Calculated properties

r2SCAN predicts that BaCdOS in Pnma has a calculated density of 5.06 g/cm3, an energy above the lowest-energy combination of other phases of 26 meV per atom and an energy of cohesion of 4.09 eV per atom.

r2SCAN predicts that Ba1 Co1 Mn1 O1 S2 in P21/m, No. 11 has a calculated density of 4.36 g/cm3 and an energy of cohesion of 4.76 eV per atom.